First-principles data

r²SCAN+rVV10 shifted to the HSE06 gap gives monoclinic Rb₂Hg₃Te₂ in C2/m a refractive index at 589 nm (at 26° from a) of 3.01, a refractive index at 589 nm (along b) of 3.84 and a refractive index at 589 nm (at 36° from c) of 4.17.
r²SCAN shifted to the HSE06 gap gives monoclinic Na₂Cu₂NpSe₄ in C2/m a refractive index at 589 nm (perpendicular to the ab plane) of 2.75, a refractive index at 589 nm (along b) of 3.06 and a refractive index at 589 nm (along a) of 3.66.
r²SCAN shifted to the HSE06 gap gives monoclinic Sr₄PbCeO₈ in P2/m a refractive index at 589 nm (at 3° from a) of 2.03, a refractive index at 589 nm (nearly perpendicular to the ab plane) of 2.08 and a refractive index at 589 nm (along b) of 2.09.
r²SCAN+U+rVV10 shifted to the HSE06 gap gives monoclinic CsKMnCl₄ in P2₁/m a refractive index at 589 nm (along b) of 1.66, a refractive index at 589 nm (nearly perpendicular to the bc plane) of 1.66 and a refractive index at 589 nm (at 10° from c) of 1.68.
r²SCAN+rVV10 shifted to the HSE06 gap predicts that monoclinic Ba₆Sb₂AsN in P2₁/c has a refractive index at 589 nm (along a) of 3.45, a refractive index at 589 nm (perpendicular to the ab plane) of 3.51 and a refractive index at 589 nm (along b) of 3.75.
r²SCAN+rVV10 shifted to the HSE06 gap gives CmCl5 in P-1 a refractive index at 589 nm (at 30° from c) of 1.72, a refractive index at 589 nm (at 29° from a) of 1.76 and a refractive index at 589 nm (at 39° from b) of 1.99.
r²SCAN+U shifted to the HSE06 gap gives CaMn3(P2O7)2 in P21/c a refractive index at 589 nm (along b) of 1.68, a refractive index at 589 nm (nearly perpendicular to the bc plane) of 1.69 and a refractive index at 589 nm (at 7° from c) of 1.69.
r²SCAN+rVV10 shifted to the HSE06 gap predicts that monoclinic C₂H₅N₃OS in P2₁/c has a refractive index at 589 nm (at 12° from c) of 1.72, a refractive index at 589 nm (along b) of 1.79 and a refractive index at 589 nm (at 20° from a) of 1.87.
r²SCAN shifted to the HSE06 gap predicts that monoclinic Sr₂La₃PaN₆ in C2/m has a refractive index at 589 nm (at 18° from c) of 2.93, a refractive index at 589 nm (along b) of 3.07 and a refractive index at 589 nm (at 38° from a) of 3.28.
r²SCAN shifted to the HSE06 gap predicts that orthorhombic Ag₅BiS₄ in Pmmn has a refractive index at 589 nm (along a) of 3.58, a refractive index at 589 nm (along b) of 3.66 and a refractive index at 589 nm (along c) of 3.18.
r²SCAN+rVV10 shifted to the HSE06 gap predicts that C12H12AgK5N2O22S4 in P-1 has a refractive index at 589 nm (at 19° from a) of 1.59, a refractive index at 589 nm (at 30° from b) of 1.91 and a refractive index at 589 nm (at 5° from c) of 2.07.
r²SCAN+U shifted to the HSE06 gap predicts that SrFeTi(PO4)3 in R3c has a refractive index at 589 nm (across c) of 1.80 and a refractive index at 589 nm (along c) of 1.83.
r²SCAN+rVV10 shifted to the HSE06 gap predicts that orthorhombic BaY₂Se₄ in Cmcm has a refractive index at 589 nm (along a) of 2.71, a refractive index at 589 nm (along b) of 2.68 and a refractive index at 589 nm (along c) of 2.66.
r²SCAN+rVV10 shifted to the HSE06 gap predicts that trigonal Bi₄SiSe₇ in P-3m1 has a refractive index at 589 nm (across c) of 5.59 and a refractive index at 589 nm (along c) of 5.82.
r²SCAN shifted to the HSE06 gap gives monoclinic Na₂Mn(NH₂)₄ in P2₁/c a refractive index at 589 nm (at 7° from a) of 1.67, a refractive index at 589 nm (along b) of 1.69 and a refractive index at 589 nm (nearly perpendicular to the ab plane) of 1.72.
r²SCAN shifted to the HSE06 gap gives rhombohedral NaLi₂MnH₆ in R3 a refractive index at 589 nm (across c) of 2.01 and a refractive index at 589 nm (along c) of 1.89.
r²SCAN+U shifted to the HSE06 gap predicts that orthorhombic TbMn₂O₅ in Pbam has a refractive index at 589 nm (along a) of 2.24, a refractive index at 589 nm (along b) of 2.39 and a refractive index at 589 nm (along c) of 2.43.
r²SCAN shifted to the HSE06 gap + SOC gives Pb2ScPaO6 in C2/m a refractive index at 589 nm (at 5° from c) of 2.43, a refractive index at 589 nm (along b) of 2.45 and a refractive index at 589 nm (nearly perpendicular to the bc plane) of 2.52.
r²SCAN+rVV10 shifted to the HSE06 gap gives monoclinic Cs₃La₂ErTe₆ in C2/m a refractive index at 589 nm (perpendicular to the ab plane) of 2.56, a refractive index at 589 nm (along b) of 2.76 and a refractive index at 589 nm (along a) of 2.77.
r²SCAN shifted to the HSE06 gap gives K2CdSi in Cmcm a refractive index at 589 nm (along a) of 3.41, a refractive index at 589 nm (along b) of 4.64 and a refractive index at 589 nm (along c) of 4.80.
r²SCAN shifted to the HSE06 gap predicts that KLi2PS4 in I-42m has a refractive index at 589 nm (across c) of 2.09 and a refractive index at 589 nm (along c) of 2.06.
r²SCAN+rVV10 shifted to the HSE06 gap predicts that rhombohedral BiSbTeSe₂ in R3m has a refractive index at 589 nm (across c) of 6.45 and a refractive index at 589 nm (along c) of 5.50.
r²SCAN+rVV10 shifted to the HSE06 gap gives triclinic C₁₀H₂₈Cl₄P₄Si in P-1 a refractive index at 589 nm (at 29° from b) of 1.74, a refractive index at 589 nm (at 32° from a) of 1.76 and a refractive index at 589 nm (at 29° from c) of 1.78.
r²SCAN shifted to the HSE06 gap predicts that tetragonal LiBaHf₂F₁₁ in I4/m has a refractive index at 589 nm (across c) of 1.56 and a refractive index at 589 nm (along c) of 1.57.